First-principles data

Q: What does r²SCAN give for Ca<sub>8</sub>Au<sub>2</sub>Ga [Cm, monoclinic]?
A: The DOS at E<sub>F</sub> is 0.56 per eV per atom.

Task: estimate the HISS result for CdHg<sub>3</sub>STe<sub>3</sub> [Amm2, orthorhombic] (under biaxial strain of +1.6% in the (001) plane, other dimensions fixed).
Answer: calculated band gap E<sub>g</sub> 0.43 eV

Task: estimate the r2SCAN+rVV10 result for Cs<sub>6</sub>InO<sub>3</sub> [C2/m, monoclinic] (wavelength: 555, thickness: 200).
Answer: smallest principal value of ħω_p 1.58 eV, second-largest principal plasma energy ħω_p as a fraction of the largest 0.90, transparency bandwidth above the lowest plasmon energy 2.50 eV, reflectance R at λ = 555 nm 2 %, plasmonic figure of merit −ε′/ε″ at 555 nm 0.00 and color coordinate L* 21

Q: What does r2SCAN+rVV10 give for Ta<sub>2</sub>Co<sub>2</sub>InSb [P-4m2, tetragonal]?
A: The shear modulus is 94 GPa and the Young's modulus E is 241 GPa.

Task: estimate the r2SCAN+D3(BJ) result for RbSbH<sub>6</sub> [Pmmm, orthorhombic] (P = 2.5 GPa).
Answer: volume per atom 13.6 Å³/atom

Q: What does r²SCAN give for Mn<sub>4</sub>SnO<sub>8</sub> [C2/m, monoclinic] (remark: not the ground state)?
A: The maximum atom-resolved spin moment is 3.514 μB.

Task: estimate the r2SCAN+rVV10 result for rhombohedral Sb<sub>2</sub>Te<sub>3</sub>(0001)/rhombohedral RbHoS<sub>2</sub>(11-20).
Answer: ideal work of separation (W<sub>sep</sub>) 0.304 J m-2, shortest nearest-neighbour distance across the interface 3.34 angstrom and interface dipole Δ 0.477 eV

Q: What does r²SCAN give for Sc<sub>2</sub>NiSn<sub>2</sub> [C2/m, monoclinic]?
A: The 5p-projected electron count per Sn site in the occupied bands is 3.2 and the centroid of the occupied Sn 5p PDOS (E<sub>F</sub> = 0) is -2.99 eV.

Q: What does r²SCAN give for AgTi3N [Pm-3m]?
A: The magnetization M is 0.00 μ_B/atom.

Task: estimate the r²SCAN result for Ho2ReO5 [I4/m].
Answer: E<sub>CB2</sub> − E<sub>CB1</sub> 0.05 eV, effective mass of a hole (m*<sub>h</sub>) 3.3 m0, hole DOS mass m<sub>dh</sub> 14 m0 and valence-band effective DOS at 300 K 1.3e+21 cm^-3

Task: estimate the r²SCAN result for Mg<sub>2</sub>MnNbN<sub>4</sub> [P2/m, monoclinic].
Answer: ρλ product along the least favorable axis 46.2 ×10⁻¹⁶ Ω m² and current spin polarization 10 %

Q: What does r²SCAN give for CsPtNpO<sub>6</sub> [Imma, orthorhombic]?
A: The electric field gradient V<sub>zz</sub> at Cs is -2.41 ×10²¹ V/m², the EFG asymmetry parameter η at the Cs site is 0.72, the magnitude of the Cs quadrupole coupling constant is 0.200 MHz and the highest nuclear quadrupole resonance frequency of cesium is 0.040 MHz.